First-principles data

crystal & space group & system & lab value & theory & result \\
\hline
Al2HfSc & Cmmm & - & - & r2SCAN & states at Fermi level with spin-orbit coupling 0.61 per eV per atom; cohesive energy with spin-orbit coupling 4.72 eV/atom \\
Fe4Pt5Au & P4/mmm & - & - & r2SCAN + spin-orbit coupling & orbital moments (spins along c, Au) 0.010 μB \\
HfNiSi3 & Cmmm & - & - & r2SCAN & interband ε2 (3 eV) 19; interband ε2 (5 eV) 14 \\
rhombohedral indium zinc sulfide & R3m & - & band gap = 2.86 eV (300 K, direct, allowed, optical) & CAM-B3LYP & calculated smallest direct gap 4.086 eV \\
Ge3Si & R3m & -1% biaxial strain in the (0001) plane & - & HSE06 & volume 21.7 Å³/atom \\
Hf3C2O & C2/m & (100) surface, 4.9 Å film & - & PBEsol & surface energy 2.86 J/m2 \\
GdSi/AlAs(110) Schottky contact & - & - & - & r2SCAN & interface energy -0.622 J/m² \\
AlICl6 & P21 & Al vacancy, in equilibrium with the phases into which the crystal would decompose & - & r2SCAN+rVV10 with HSE06 band edges & formation energy with Fermi level at valence band top (charge +1) 0.05 eV; formation energy with Fermi level at valence band top (charge 0) 0.64 eV; formation energy with Fermi level at valence band top (charge -1) 1.93 eV; formation energy with Fermi level at valence band top (charge -2) 4.56 eV; formation energy with Fermi level at valence band top (charge -3) 8.06 eV \\